{"formula": "Hf₄SiC₂", "sg": "Cmcm, No. 63", "xc": "r2SCAN meta-GGA", "ωp [eV]": 3.50, "square root of the mean-square Fermi velocity [×10⁵ m/s]": 4.70, "electrical resistivity times electron MFP [×10⁻¹⁶ Ω m²]": 19.4, "minimum plasma energy ħω_p [eV]": 2.84, "ωp,max [eV]": 4.26, "resistivity × MFP along the best axis [×10⁻¹⁶ Ω m²]": 13.2}
{"formula": "Mg₃₁ZnO₃₂", "sg": "Pm3̄m, No. 221", "xc": "HSE06 hybrid DFT", "calculated energy band gap [eV]": 6.32}
{"formula": "K₂Tl₃Br₅", "sg": "C2/m, No. 12", "xc": "r²SCAN+rVV10 shifted to the HSE06 gap", "refractive index nb at 589 nm": 1.96, "principal refractive index at 589 nm (axis nearly normal to the ab plane)": 2.07, "RI at 589 nm (vibration direction 5° from a)": 2.13}
{"formula": "Zn3Mn3O8", "sg": "C2/m", "xc": "r2SCAN meta-GGA", "saturation magnetization [T]": 0.87}
{"formula": "Cs3K3MgF8", "sg": "R-3m", "xc": "r2SCAN meta-GGA", "E(VB) − E(VB−1) [eV]": 0.00}
{"formula": "YFeGe2O7", "sg": "C2/m", "xc": "r²SCAN+U", "single-crystal elastic constant C11 [GPa]": 253, "single-crystal elastic constant C12 [GPa]": 112, "single-crystal elastic constant C13 [GPa]": 95.4, "single-crystal elastic constant C22 [GPa]": 140, "single-crystal elastic constant C23 [GPa]": 69.7, "single-crystal elastic constant C33 [GPa]": 196}
{"formula": "NiMn3O8", "sg": "R-3m", "xc": "r²SCAN+U+rVV10", "Nv at 300 K [cm^-3]": 1.4e+21, "energy separation to the next valence band of the same spin [eV]": 0.15, "magnitude of the VBM offset between spin channels [eV]": 0.16}
{"formula": "Sr₃Pd", "sg": "Pnma, No. 62", "xc": "r2SCAN meta-GGA", "Sr-4d N(EF) per eV per Sr atom": 0.54, "Pd-4d N(EF) per eV per Pd atom": 0.064}